First-principles data

When GeSc₂Se₄ (I4̄m2, no. 119) is calculated with DFT (PBEsol), the cell volume (Z = 2) is 316.5 Å³ and the volume per atom is 22.61 Å³. We ran r2SCAN+D3(BJ)-ATM on the sodium titanium fluoride Na₂TiF₆ (P3̄1m, no. 162) and found that its cell volume is 113.3 Å³ and its number of atoms in the cell is 9.